compound & space group & theory & result \\
\hline
Cu$_2$MgSnTe$_4$ & I$\bar{4}$ & r2SCAN+rVV10 & electrons per atom (filled shells, Cu 3d) 9.8; band centre from the valence band top (filled shells, Cu 3d) -2.26 eV; electrons per atom (filled shells, Sn 5s) 1.4; band centre from the valence band top (filled shells, Sn 5s) -8.30 eV; electrons per atom (filled shells, Sn 5p) 2.2; electrons per atom (filled shells, Te 5s) 1.8 \\
Sr2FeMoO6 & C2/m & r2SCAN+U & electrons per atom (filled shells, Fe 3d) 5.7; band centre from the Fermi level (filled shells, Fe 3d) -6.97 eV; electrons per atom (filled shells, Mo 4d) 3.5; band centre from the Fermi level (filled shells, Mo 4d) -5.55 eV; electrons per atom (filled shells, O 2p) 5.1; band centre from the Fermi level (filled shells, O 2p) -4.20 eV \\
EuIr$_2$Ge$_2$ & I4/mmm & r²SCAN & electrons per atom (filled shells, Eu 5d) 1.8; band centre from the Fermi level (filled shells, Eu 5d) -3.88 eV; electrons per atom (filled shells, Eu 4f) 6.8; band centre from the Fermi level (filled shells, Eu 4f) -0.42 eV; electrons per atom (filled shells, Ir 5d) 8.1; band centre from the Fermi level (filled shells, Ir 5d) -3.31 eV \\
La$_2$Rh$_4$PdSb$_3$ & P$\bar{4}$m2 & r²SCAN & electrons per atom (filled shells, La 5d) 2.1; band centre from the Fermi level (filled shells, La 5d) -2.53 eV; electrons per atom (filled shells, La 4f) 0.2; band centre from the Fermi level (filled shells, La 4f) -1.73 eV; electrons per atom (filled shells, Rh 4d) 8.5; band centre from the Fermi level (filled shells, Rh 4d) -2.52 eV \\
Sc$_4$ZnC$_2$S & P$\bar{6}$m2 & r²SCAN & electrons per atom (filled shells, Sc 3d) 1.8; band centre from the Fermi level (filled shells, Sc 3d) -2.61 eV; electrons per atom (filled shells, Zn 3d) 10; band centre from the Fermi level (filled shells, Zn 3d) -7.18 eV; electrons per atom (filled shells, C 2p) 3.5; band centre from the Fermi level (filled shells, C 2p) -2.12 eV \\
BaBi$_2$Te$_4$ & Cmcm & r2SCAN+rVV10 & electrons per atom (filled shells, Ba 5p) 6.0; band centre from the valence band top (filled shells, Ba 5p) -13.06 eV; electrons per atom (filled shells, Bi 6s) 2.0; band centre from the valence band top (filled shells, Bi 6s) -10.59 eV; electrons per atom (filled shells, Bi 6p) 2.5; electrons per atom (filled shells, Te 5s) 1.8 \\
Au$_2$GaAl$_6$ & Immm & r²SCAN & electrons per atom (filled shells, Au 5d) 9.5; band centre from the Fermi level (filled shells, Au 5d) -6.64 eV; electrons per atom (filled shells, Ga 4s) 1.0; band centre from the Fermi level (filled shells, Ga 4s) -7.63 eV; electrons per atom (filled shells, Ga 4p) 2.7; band centre from the Fermi level (filled shells, Ga 4p) -3.89 eV \\
C$_{12}$H$_{18}$CdN$_2$O$_6$ & C2/c & r2SCAN+rVV10 & electrons per atom (filled shells, C 2p) 2.7; band centre from the valence band top (filled shells, C 2p) -4.53 eV; electrons per atom (filled shells, O 2p) 4.7; band centre from the valence band top (filled shells, O 2p) -3.50 eV \\
vanadium(IV) oxide (VO$_2$) & C2/c & r2SCAN+U & electrons per atom (filled shells, V 3d) 2.9; band centre from the valence band top (filled shells, V 3d) -3.77 eV; electrons per atom (filled shells, O 2p) 4.8; band centre from the valence band top (filled shells, O 2p) -4.08 eV \\
Sb$_3$AsSe$_6$ & P2$_1$/m & r2SCAN+rVV10 & electrons per atom (filled shells, Se 4p) 4.4; band centre from the valence band top (filled shells, Se 4p) -3.06 eV \\
Rh3Zn3Sb & R-3m & r²SCAN & electrons per atom (filled shells, Rh 4d) 8.7; band centre from the Fermi level (filled shells, Rh 4d) -2.87 eV; electrons per atom (filled shells, Zn 3d) 10; band centre from the Fermi level (filled shells, Zn 3d) -7.52 eV; electrons per atom (filled shells, Sb 5s) 1.5; band centre from the Fermi level (filled shells, Sb 5s) -11.00 eV \\
GdCoSi2 & Cmcm & r²SCAN & electrons per atom (filled shells, Gd 5d) 2.3; band centre from the Fermi level (filled shells, Gd 5d) -2.88 eV; electrons per atom (filled shells, Gd 4f) 7.0; band centre from the Fermi level (filled shells, Gd 4f) -4.88 eV; electrons per atom (filled shells, Co 3d) 8.1; band centre from the Fermi level (filled shells, Co 3d) -1.70 eV \\